When PdCo<sub>7</sub> [P-6m2] is calculated with DFT (LDA) (remark: doubtful: it includes the strain energy of another functional's geometry), the formation energy is 0.06 eV per atom.
When CeCaNa2Se4 [P2/m] is calculated with r²SCAN+rVV10, the mean Bader basin volume (Na) is 9.7 Å³, the mean Bader basin volume (Ca) is 13.7 Å³, the mean Bader basin volume (Ce) is 19.5 Å³ and the mean Bader basin volume (Se) is 38.8 Å³.
When CuBe2GaSe4 [I-42m] is calculated with r²SCAN + spin-orbit coupling, the valence spin splitting is 1 meV, the valence spin splitting coefficient α is 0.09 eV Å and the conduction spin splitting is 0.00 meV.
We ran DFT-r2SCAN on In<sub>6</sub>YSr<sub>5</sub> [Immm] and found that its volume is 32.0 Å³ per atom.
We ran DFT-r2SCAN on La<sub>3</sub>KCs<sub>2</sub>Te<sub>5</sub>Se [P1] and found that its mean distance from Se to its 3 nearest neighbours is 3.036 Å.
We ran DFT-r2SCAN on the 119Sn Mössbauer effect in SnAl<sub>4</sub>Ga<sub>3</sub>Ba<sub>2</sub> [P-4m2] and found that its isomer shift against CaSnO3 or SnO2 (Sn) is 2.09 mm/s, its quadrupole splitting (Sn) is 1.20 mm/s, its field gradient Vzz (Sn) is -14.4 ×10²¹ V/m² and its field gradient's asymmetry (Sn) is 0.00.
We ran DFT (LDA) on ordered Al<sub>0.5</sub>Ga<sub>0.5</sub>N [R-3m] and found that its calculated band gap is 2.26 eV.
We ran DFT-r2SCAN on Mo<sub>13</sub>W<sub>2</sub> [P-1] and found that its formation energy is 0.00 eV per atom.
We ran LC-ωPBE on cubic perovskite cesium calcium chloride (on the r2SCAN+rVV10 structure) and found that its calculated band gap is 12.22 eV.
We ran r²SCAN + spin-orbit coupling on Rh<sub>3</sub>Co [Imm2] and found that its spin magnetisation is 0.82 T.
When NiCoMo<sub>2</sub> [Pmm2] is calculated with DFT-r2SCAN, the plasma frequency is 4.16 eV, the rms Fermi velocity is 3.57 ×10⁵ m/s, the resistivity times mean free path is 11.2 ×10⁻¹⁶ Ω m², the lowest plasma frequency is 3.59 eV, the highest plasma frequency is 4.78 eV and the resistivity times mean free path along best axis is 9.42 ×10⁻¹⁶ Ω m².
We ran DFT-r2SCAN on Zn<sub>3</sub>Ag<sub>2</sub>Y [P6/mmm] and found that its formation energy is -0.28 eV per atom.
When LuGdCaO<sub>4</sub> [Imma] is calculated with PBEsol, at the ground state's structure, the estimated depth of Ce³⁺'s 5d level below the conduction band is 0.13 eV.
We ran r²SCAN+rVV10 on amorphous Al<sub>0.65</sub>Si<sub>0.35</sub>O<sub>1.12</sub>N<sub>0.37</sub> (remark: a learned potential made the glass; this method failed its lab check; its conductivities tend to be low) and found that its Allen-Feldman thermal conductivity (100 K) is 0.516 W/(m K), its Allen-Feldman thermal conductivity (150 K) is 0.808 W/(m K), its Allen-Feldman thermal conductivity (200 K) is 1.03 W/(m K), its Allen-Feldman thermal conductivity (250 K) is 1.19 W/(m K), its Allen-Feldman thermal conductivity (400 K) is 1.47 W/(m K) and its Allen-Feldman thermal conductivity (500 K) is 1.57 W/(m K).
We ran DFT-HSE06 on PdZrSr<sub>2</sub>O<sub>6</sub> [Fm-3m] and found that its bulk modulus is 178 GPa.
We ran DFT-r2SCAN on CuRh<sub>4</sub>Ni<sub>5</sub> [C2/m] and found that its formation energy is 0.05 eV per atom.